Calculated properties

KNpSn2Cl8 (P-1) / r²SCAN+rVV10 / unit-cell volume 366.7 Å³ / number of atoms in the cell 12